First-principles data

compound  symmetry  method  result
zinc-blende AlAs  F-43m  SCAN  volume of the conventional unit cell (8 atoms) 182.7 Å³
MgMnBr4  R-3m, no. 166  r2SCAN+U+rVV10  cell volume V (hexagonal axes) 481.1 Å³; number of formula units Z 3